Computed values

We ran r²SCAN on η-carbide Al2NiTi3C and found that its unit-cell volume is 1485 Å³, its number of formula units Z is 16 and its volume per atom is 13.26 Å³.
We ran WC on rhombohedral B5AsSb4 [#160] and found that its unit cell volume (hexagonal axes, Z = 3) is 522.8 Å³.
We ran MACE-MPA-0 (machine-learned potential) on tetragonal LiZn2GaO4 (lithium zinc gallium oxide) [#121] and found that its unit cell volume is 189.6 Å³ and its number of atoms in the cell is 16.
When tetragonal La2FeReO8 (lanthanum iron rhenium oxide) [#82] is calculated with r2SCAN+U, the cell volume V (Z = 2) is 330.5 Å³.
When monoclinic Co-Au compound Co3Au7 [#12] is calculated with EAM (force field), the cell volume V (Z = 2) is 304.2 Å³.
We ran EAM (force field) on tetragonal Fe-Pt-Ni compound FePt4Ni4 [#139] and found that its unit cell volume is 223.2 Å³ and its number of atoms in the cell is 18.
We ran GGA-PBEsol on orthorhombic Hg2CdSeTe2 [#36] and found that its volume of the unit cell is 776.0 Å³ and its number of formula units Z is 4.
We ran GGA-PBEsol on tetragonal Mo-Co compound MoCo [#123] and found that its unit cell volume (Z = 1) is 24.99 Å³.
We ran r²SCAN on tetragonal Cu3La4O4Se4 [#121] and found that its volume of the unit cell is 573.6 Å³ and its number of atoms in the cell is 30.
We ran GGA-PBEsol on tetragonal Sr6SiGeO2 [#123] and found that its cell volume is 248.8 Å³ and its number of formula units Z is 1.
We ran GGA-PBEsol on rhombohedral NbAg3SeTe3 [#160] and found that its volume of the unit cell (hexagonal axes, 24 atoms) is 726.1 Å³ and its volume per atom is 30.25 Å³.
When CaPd3F9 [Cc] is calculated with r²SCAN, the cell volume V is 744.1 Å³, the number of atoms in the cell is 52 and the volume per atom is 14.31 Å³.
We ran vdW-DF-C09 on orthorhombic AgLiTl2IBrCl2 [#25] and found that its volume of the conventional unit cell (Z = 1) is 229.4 Å³.
We ran GGA-PBE on cadmium thiochromite thiospinel and found that its volume of the unit cell (Z = 8) is 1093 Å³.
When Ba5SSe4 [Immm] is calculated with GGA-PBEsol, the cell volume (20 atoms) is 688.4 Å³.
We ran GGA-PBEsol on orthorhombic CsAg2Cl3 (cesium silver chloride) [#71] and found that its volume of the conventional unit cell (Z = 2) is 324.6 Å³ and its volume per atom is 27.05 Å³.